DFT (r2SCAN) gives Mg2Pd5Au2 (C2/m) an Im ε_inter at ħω = 3 eV of 10 and an Im ε_inter at ħω = 5 eV of 4.9.